Computed values

compound, symmetry, case, method, remark, magnetic moment [μB per atom], measured
NiBaP2O7, P-1, -, r²SCAN+U, -, 0.00, -
Nb4MnTe4, P4/m, -, DFT (r2SCAN), -, 0.00, -
Cs2ReF6, P-3m1, "+1.5% biaxial strain in the (0001) plane, other dimensions held", DFT (r2SCAN), -, 0.33, -
CoMnGe, Pnma, -, hybrid DFT (HSE06), -, 1.34, saturation moment per atom 1.29 μB (TiNiSi type)
LiAg6Au, Fm-3m, -, DFT (r2SCAN), -, 0.00, -
Ti4Gd2O11, C2/c, -, DFT (r2SCAN), -, 0.00, -
MoV2TiO6, R3, -, MS-B86bl, doubtful, 0.20, -
MnMo2V3, Cmmm, -, DFT (r2SCAN), -, 0.00, -
Al2FeTi4O, P-3m1, -, DFT (r2SCAN), -, 0.15, -
Cr3H9S2O15, P1, -, r²SCAN+U+rVV10, -, 0.00, -
Mg2CdZnSe4, I-42m, -, r²SCANh, -, 0.00, -
DyTlSe2, R-3m, -, r²SCANh, 4f moments left out, 0.00, -
Nb3Se2S4, P3m1, -, r²SCAN+rVV10, -, 0.28, -
AlGe5, P63/mmc, -, DFT (r2SCAN), -, 0.00, -
Cu2GeTe2Se, Cmc2_1, -, DFT (r2SCAN), -, 0.00, -
TaInCa2O6, P2_1/c, -, DFT (r2SCAN), -, 0.00, -